DFT results

rhombohedral Bi₂Te₂Se (R-3m, #166) by LDA => volume of the unit cell (hexagonal axes) 470.0 Å³, number of atoms in the cell 15
tetragonal LaIrAl₆ (P4/mmm, #123) by vdW-DF2 => volume of the unit cell 167.6 Å³, number of atoms in the cell 8
LaBiAl2O6 (P4/nbm) by r2SCAN+D3(BJ) => volume of the unit cell 214.0 Å³, number of atoms in the cell 20
monoclinic CaOBr (C2/m, #12) by rVV10 => volume of the unit cell 261.0 Å³, number of formula units Z 4
cubic Tl₄AgNp₃O₁₂ (Im-3m, #229) by r2SCAN+U => volume of the unit cell 638.4 Å³, number of formula units Z 2, volume per atom 15.96 Å³
PbZnSSe (P-6m2) by rev-vdW-DF2 => volume of the unit cell 236.5 Å³, number of formula units Z 2, volume per atom 29.56 Å³
CsCl-type ruthenium monoaluminide by MS2 => volume of the unit cell 26.60 Å³, number of atoms in the cell 2
Ti5CuAlC3 (R3m) by r2SCAN => volume of the unit cell (hexagonal axes, Z = 3) 383.1 Å³
Sc6In2ON (P4/mmm) by BLYP => volume of the unit cell (Z = 1) 184.5 Å³, volume per atom 18.45 Å³
Ba2SrPbS4 (P2/m) by r2SCAN => volume of the unit cell (8 atoms) 240.4 Å³
trigonal Al₃PAs₂ (P3m1, #156) by SevenNet-0 (machine-learned potential) => volume of the unit cell 135.4 Å³, number of atoms in the cell 6
hexagonal HfC (hafnium(IV) carbide) (P-6m2, #187) by PET-OMat-S (machine-learned potential) => volume of the unit cell (2 atoms) 26.28 Å³, volume per atom 13.14 Å³
LuF3 (P-3m1) by r2SCAN => volume of the unit cell (4 atoms) 55.61 Å³
Ba3Ca (P4/mmm) by LDA => volume of the unit cell (4 atoms) 198.1 Å³
B2 HfRu (Pm-3m) by RPBE => volume of the unit cell 34.90 Å³, number of atoms in the cell 2
trigonal Mn₂F₃ (P-31m, #162) by r2SCAN+U => volume of the unit cell 184.4 Å³, number of formula units Z 2